C2H4N4 [P21/c], at 1 GPa by rVV10 => lowest Γ-point phonon frequency excluding acoustic modes (imaginary reported as negative) 40.46 cm⁻¹
trigonal Hf₃TaCN₃ [P3m1] by GGA-PBEsol => bulk modulus B0 284 GPa
monoclinic C₄H₁₀CuN₁₂ [P2₁/c] by HSE => computed energy band gap 3.50 eV
orthorhombic Ti₄AgN₂ [Cmcm] by r²SCAN => cell volume per atom 12.8 Å^3/atom
monoclinic Ga₂AlTe₃ [C2/m] by r²SCAN => Eg (r2SCAN, no SOC) 1.56 eV
Ti2Ni9As [P4/mmm] by r²SCAN => interband part of Im ε(ω) at a photon energy of 3 eV 20, interband part of Im ε(ω) at a photon energy of 5 eV 7.4
monoclinic RuPS [P2₁/c] by r²SCAN (remark: without LO-TO splitting) => highest-frequency Γ mode without LO–TO splitting 481 cm⁻¹
rhombohedral VMn₃Te₈ [R3̄m] by r2SCAN+rVV10 => cell volume per atom 26.9 Å^3/atom
W2Rh4CuNi [P4/nmm] by r²SCAN => enthalpy of formation -0.17 eV atom⁻¹
tetragonal V₂Rh₃In [P4/mmm] by r²SCAN => enthalpy of formation -0.43 eV atom⁻¹
orthorhombic IrCo₂NiSi₄ [Pmmm] by PET-OMat-S (machine-learned potential) (remark: without LO-TO splitting) => highest-frequency Γ mode without LO–TO splitting 350 cm⁻¹
tetragonal Ni₆AlTe₂ [I4mm] by PET-OMat-S (machine-learned potential) (remark: without LO-TO splitting) => highest-frequency Γ mode without LO–TO splitting 322 cm⁻¹
YNiCuIn [F-43m] by r²SCAN (remark: metallic, and in good metals electrons carry most of the heat) => B/G 3.31, longitudinal elastic wave velocity (vl) 4.30 km s⁻¹, vt 2.00 km s⁻¹, mean sound speed 2.25 km s⁻¹, θ_Debye 258 K, κ_min 0.69 W/(m K)
theta-Al2O3 [C2/m], N on O's site, site 4i at 0.5 0 0.76, in the growth that favours it most by r2SCAN with HSE06 band edges => E_form at the VBM (q = 0) 2.04 eV, E_form at the VBM (q = -1) 5.48 eV
monoclinic Ba₂GePo₂S₂ [P2₁/m] by r2SCAN+rVV10 => energy above the convex hull 0.0 meV per atom, atomisation energy per atom 4.21 eV atom⁻¹, mass per unit volume 6.01 g/cm³, formation energy with SOC -1.378 eV atom⁻¹
monoclinic SrCa₂Tl₂As₄ [C2/m] by r²SCAN => avg. NN distance at the Tl site (4 neighbors) 2.769 Å